formula  symmetry  case  functional  remark  formation enthalpy [eV per atom]  measured
Sn2GeS3Se3  P3m1  -  PET-OMat-S+D3(BJ) (machine-learned potential)  -  -0.36  -
Al2Mg3Ba  C2/m  -  r2SCAN  -  -0.13  -
Ga2BaSe4  Cccm  -  r2SCAN  -  -1.28  -
CuGdO2  R-3m  -  HSE06  -  -2.42  -
Nb3As2Te2  R3m  -  r2SCAN+rVV10  -  -0.65  -
Ga3Ag2CuY3  P-62m  -  r2SCAN  -  -0.52  -
Pt3Fe2Mn2  Imm2  -  PBEsol  doubtful  -0.05  -
Pb4SrSeS4  I4/m  -  r2SCAN+rVV10  -  -1.02  -
CdO  I4/m  -  r2SCAN  -  -1.08  CdO (monteponite, Fm-3m): formation enthalpy -61.7 kcal/mol (298 K)
PtRh2Zr3  P4/mmm  -  HSE06  -  -0.94  -
Cu2CdGeTe1.5Se2.5  I-42m  substitutionally disordered alloy  r2SCAN+rVV10  -  -0.31  -
Pt2Co3Fe3  Pmm2  -  MACE-MPA-0 (machine-learned potential)  -  -0.08  -
NbCu15Lu16O48  P-1  -  r2SCAN+U  -  -2.36  -
NiAgCsCl6  P312  -  r2SCAN+U+rVV10  -  -0.98  -
Sc2BiSbTe6  Cm  -  r2SCAN+D3(BJ)  -  -0.81  -
C32H16F12N6O4S8Zn  P-1  -  r2SCAN+rVV10  -  -0.37  -